Calculated properties

* AgI$_{6}$InNaY in R3, (0001) biaxial strain, ε = -1%: DFT (PBEsol) lowest q = 0 optical phonon frequency ν$_{opt}$ (minus sign if imaginary) 25.59 cm^-1
* AlNaS$_{2}$ in I-42d: DFT (r2SCAN) lowest q = 0 optical phonon frequency ν$_{opt}$ (minus sign if imaginary) 100.5 cm^-1, average ε$_{∞}$ 3.755, static refractive index n(0) averaged over directions 1.938, n$_{e}$ − n$_{o}$ 0.004
* BiLaO$_{6}$Pt in P312: DFT (PBEsol) lowest q = 0 optical phonon frequency ν$_{opt}$ (minus sign if imaginary) 91.04 cm^-1, average ε$_{∞}$ 6.689, static refractive index n(0) averaged over directions 2.586, n$_{e}$ − n$_{o}$ -0.572
* AuCoCu in P3m1: DFT (PBEsol) lowest q = 0 optical phonon frequency ν$_{opt}$ (minus sign if imaginary) 80.02 cm^-1
* Cl in P2$_{1}$/c, under 3 GPa pressure: rVV10 lowest q = 0 optical phonon frequency ν$_{opt}$ (minus sign if imaginary) 91.65 cm^-1
* Hf3ZrCN3 in Pm-3m: DFT (r2SCAN) lowest q = 0 optical phonon frequency ν$_{opt}$ (minus sign if imaginary) 151.2 cm^-1
* HI$_{2}$K in I4/mcm: hybrid DFT (HSE06) lowest q = 0 optical phonon frequency ν$_{opt}$ (minus sign if imaginary) 24.38 cm^-1
* AuCaLi in Imm2, under 1.5 GPa pressure: DFT (PBEsol) lowest q = 0 optical phonon frequency ν$_{opt}$ (minus sign if imaginary) 53.80 cm^-1
* Hg$_{2}$PbS$_{4}$Zn in I-42m: PBEsol0+SOC lowest q = 0 optical phonon frequency ν$_{opt}$ (minus sign if imaginary) 26.29 cm^-1
* SbTe$_{5}$ in P2/m, (001) biaxial strain, ε = +1%: PET-OMAD-S (machine-learned potential) lowest q = 0 optical phonon frequency ν$_{opt}$ (minus sign if imaginary) 24.87 cm^-1
* ordered AlAs$_{0.2}$Sb$_{0.8}$ in I-4: DFT (r2SCAN) lowest q = 0 optical phonon frequency ν$_{opt}$ (minus sign if imaginary) 87.75 cm^-1, κ$_{l}$,avg (300 K) 39.98 W/m·K, lattice contribution to the thermal conductivity normal to the c axis at 300 K 39.91 W/m·K, c-axis component of the lattice thermal conductivity tensor at 300 K 40.13 W/m·K, orientation-averaged phonon thermal conductivity at 300 K for isotopically pure material 41.03 W/m·K
* ScZnCoGa in F-43m: DFT (r2SCAN) lowest q = 0 optical phonon frequency ν$_{opt}$ (minus sign if imaginary) 102.4 cm^-1, e-ph coupling constant 0.750, electron mean free path at 300 K 2.245 nm
* W2S3Te in P3m1: rVV10 lowest q = 0 optical phonon frequency ν$_{opt}$ (minus sign if imaginary) 23.13 cm^-1
* Fe3O4 in Fd-3m, at 5 GPa: DFT (r2SCAN) (remark: doubtful) lowest q = 0 optical phonon frequency ν$_{opt}$ (minus sign if imaginary) 134.6 cm^-1
* Al$_{4}$O$_{7}$Sr in C2/c, (001) in-plane biaxial strain of +2%, no out-of-plane cell relaxation: DFT (PBEsol) lowest q = 0 optical phonon frequency ν$_{opt}$ (minus sign if imaginary) 97.97 cm^-1, average ε$_{∞}$ 2.827, static refractive index n(0) averaged over directions 1.681; vs experimental value: unstrained Al4O7Sr (C2/c): refractive index 1.614 (at 589 nm, least principal value)
* AuIn$_{2}$ in Fm-3m: DFT (LDA) lowest q = 0 optical phonon frequency ν$_{opt}$ (minus sign if imaginary) 124.6 cm^-1
* Hf$_{2}$Se$_{3}$TaTe$_{3}$ in P3m1, (0001) biaxial strain, ε = -3%: r2SCAN+D3(BJ) lowest q = 0 optical phonon frequency ν$_{opt}$ (minus sign if imaginary) 18.28 cm^-1
* L12 Ag$_{3}$Mg: DFT (PBEsol) lowest q = 0 optical phonon frequency ν$_{opt}$ (minus sign if imaginary) 107.2 cm^-1
* β-O$_{2}$Pb, (110) in-plane biaxial strain of +1.5%, no out-of-plane cell relaxation: SG4 lowest q = 0 optical phonon frequency ν$_{opt}$ (minus sign if imaginary) 57.26 cm^-1
* HfIn$_{2}$ in P4/mmm: HSEsol lowest q = 0 optical phonon frequency ν$_{opt}$ (minus sign if imaginary) 66.52 cm^-1
* PtS$_{2}$SnTe$_{2}$ in P2/m, -1.2% axial strain in the [100] direction: r2SCAN+D3(BJ) lowest q = 0 optical phonon frequency ν$_{opt}$ (minus sign if imaginary) 81.50 cm^-1
* GaLiSSe in I2$_{1}$2$_{1}$2$_{1}$, (001) biaxial strain, ε = -1.5%: HSEsol lowest q = 0 optical phonon frequency ν$_{opt}$ (minus sign if imaginary) 87.32 cm^-1
* AlCaF$_{6}$ in Fm-3m, +1.5% axial strain in the [111] direction: DFT (r2SCAN) lowest q = 0 optical phonon frequency ν$_{opt}$ (minus sign if imaginary) 36.95 cm^-1
* spinel CdIn$_{2}$O$_{4}$ in Fd-3m, (110) biaxial strain, ε = -2%: DFT (PBEsol) lowest q = 0 optical phonon frequency ν$_{opt}$ (minus sign if imaginary) 75.25 cm^-1
* CuGe$_{2}$PdSr in I-4m2, under 8 GPa pressure: DFT (r2SCAN) lowest q = 0 optical phonon frequency ν$_{opt}$ (minus sign if imaginary) 58.92 cm^-1
* AlB2-type TaB2 in P6/mmm: PET-MAD-S 1.6 (machine-learned potential) lowest q = 0 optical phonon frequency ν$_{opt}$ (minus sign if imaginary) 418.9 cm^-1
* As$_{2}$CdCu$_{2}$Sr in P-3m1: PET-OMat-S (machine-learned potential) lowest q = 0 optical phonon frequency ν$_{opt}$ (minus sign if imaginary) 69.10 cm^-1
* O$_{5}$SiV$_{2}$ in I4$_{1}$/amd, -1.5% axial strain in the [001] direction: DFT (r2SCAN) lowest q = 0 optical phonon frequency ν$_{opt}$ (minus sign if imaginary) 79.80 cm^-1
* Co$_{5}$Pt in Cmmm: PET-OMat-S (machine-learned potential) lowest q = 0 optical phonon frequency ν$_{opt}$ (minus sign if imaginary) 117.7 cm^-1
* Mo$_{2}$PtTi$_{3}$ in P4/mmm: EAM (force field) lowest q = 0 optical phonon frequency ν$_{opt}$ (minus sign if imaginary) 93.26 cm^-1
* RbNaHgF6 in P312: DFT (r2SCAN) (remark: doubtful: two programs disagree under PBEsol) lowest q = 0 optical phonon frequency ν$_{opt}$ (minus sign if imaginary) -108.0 cm^-1
* C2H4Sb4 in Cc, at 4.5 GPa: r2SCAN+D3(BJ) lowest q = 0 optical phonon frequency ν$_{opt}$ (minus sign if imaginary) 50.33 cm^-1